Calculations on Li3Ba4ZrSi4 (P-42m, tetragonal) with r2SCAN+rVV10 yield a cell volume of 333.5 Å³, a number of formula units Z of 1 and a volume per atom of 27.79 Å³.